Computed values

Crystal & Space group & Method & Result \\
\hline
cobalt pentlandite (Co$_9$S$_8$) & - & DFT (PBEsol) & conventional cell volume (68 atoms) 896.7 Å³; volume per atom 13.19 Å³ \\
B2 MgAg & - & MS2 & conventional cell volume 35.56 Å³; number of atoms in the cell 2 \\
K$_2$FeCl$_6$ & I4/mmm & DFT (PBE) & conventional cell volume (Z = 2) 478.3 Å³; volume per atom 26.57 Å³ \\
GaSb3O6 & P-1 & r2SCAN meta-GGA & conventional cell volume (Z = 2) 332.6 Å³ \\